Simulation summary

| Crystal | Symmetry | Functional | Fermi velocity vF (rms) [×10⁵ m/s] | Maximum plasma frequency [eV] |
|---|---|---|---|---|
| Ba4Sr2Au | No. 12 | DFT-r2SCAN | 2.76 | 1.95 |